Calculated properties

Ba6NiPtAu2 (#146) by r²SCAN => cell volume (hexagonal axes) 1231 Å³, number of atoms in the cell 30
YNiRuIrPdZn (#8) by r²SCAN => volume of the unit cell 2396 Å³, number of atoms in the cell 156
ZnPbPAs (#156) by GGA-PBEsol => volume of the unit cell 98.87 Å³, number of formula units Z 1
Al2CO (P-4m2) by r²SCAN => unit cell volume 44.26 Å³, number of formula units Z 1
Ba2BiInS5 (#36) by r2SCAN+rVV10 => unit cell volume (36 atoms) 978.1 Å³, volume per atom 27.17 Å³
ordered Cd0.75Zn0.25S (#215) by WC => volume of the unit cell 184.4 Å³, number of atoms in the cell 8
NaAgC2 (#123) by vdW-DF2 => conventional cell volume 78.44 Å³, number of formula units Z 1
ZrTiO4 (Pmma) by rigid-ion Morse (force field) => volume of the conventional unit cell 155.7 Å³, number of atoms in the cell 12